r²SCAN+rVV10 predicts that monoclinic ScZr2Po4Te2 [C2/m] has a unit cell volume (Z = 2) of 580.5 Å³. r2SCAN gives tetragonal Pd4Cu [I4/m] a unit cell volume (10 atoms) of 143.3 Å³ and a volume per atom of 14.33 Å³. r2SCAN gives cubic HfNbMnCo [F-43m] a unit cell volume (16 atoms) of 239.4 Å³. PBE predicts that K2NiF4-type distrontium ruthenate has a unit cell volume of 193.9 Å³, a number of formula units Z of 2 and a volume per atom of 13.85 Å³.